Calculated properties

Fr2NaMoCl6 [Fm-3m] by HSE06 → max. abs. magnetic moment per Mo atom (within atomic spheres) 2.12 μB
CuFeCm2O6 [P2_1/c, No. 14] by HSE06 → largest absolute local magnetic moment on Cm (within atomic spheres) 6.42 μB, max. abs. magnetic moment per Fe atom (within atomic spheres) 3.88 μB, max. abs. magnetic moment per Cu atom (within atomic spheres) 1.00 μB
SrV4O9 [P4/n, No. 85] by HSE06 → max. abs. magnetic moment per V atom (within atomic spheres) 0.70 μB
Ni3Cr2Ti(PO4)6 [R3, No. 146] by HSE06 → max. abs. magnetic moment per Cr atom (within atomic spheres) 2.52 μB, max. abs. magnetic moment per Ni atom (within atomic spheres) 1.86 μB, max. abs. magnetic moment per O atom (within atomic spheres) 0.20 μB
C5H4Br13Cu5N [P-1, No. 2] by HSE06 → max. abs. magnetic moment per Cu atom (within atomic spheres) 0.57 μB, max. abs. magnetic moment per Br atom (within atomic spheres) 0.16 μB
KNiPO4 [R-3, No. 148] by HSE06 → max. abs. magnetic moment per Ni atom (within atomic spheres) 1.74 μB
InV2O6 [C2, No. 5] by HSE06 → max. abs. magnetic moment per V atom (within atomic spheres) 0.75 μB
K3IrCl7 [Cm, No. 8] by HSE06 → max. abs. magnetic moment per Ir atom (within atomic spheres) 0.57 μB
Cs2LiHg3F12 [R-3] by HSE06 → max. abs. magnetic moment per Hg atom (within atomic spheres) 0.35 μB, max. abs. magnetic moment per F atom (within atomic spheres) 0.18 μB
TlCu2SnCl8 [P-1] by HSE06 → max. abs. magnetic moment per Cu atom (within atomic spheres) 0.35 μB
La2CrO5 [Pnma, No. 62] by HSE06 → max. abs. magnetic moment per Cr atom (within atomic spheres) 1.59 μB
CaGaIrO6 [P-31c] by HSE06 → max. abs. magnetic moment per Ir atom (within atomic spheres) 0.82 μB, max. abs. magnetic moment per O atom (within atomic spheres) 0.25 μB
NaMn(SO4)2 [C2/m, No. 12] by HSE06 → max. abs. magnetic moment per Mn atom (within atomic spheres) 3.32 μB
Rb2HgAcF8 [P-1, No. 2] by HSE06 → max. abs. magnetic moment per Hg atom (within atomic spheres) 0.34 μB, max. abs. magnetic moment per F atom (within atomic spheres) 0.17 μB
Rb4Ag3F10 [I4/mmm, No. 139] by HSE06 → max. abs. magnetic moment per Ag atom (within atomic spheres) 0.61 μB, max. abs. magnetic moment per F atom (within atomic spheres) 0.12 μB
Na2MgIrO4 [P2/m, No. 10] by HSE06 → max. abs. magnetic moment per Ir atom (within atomic spheres) 0.52 μB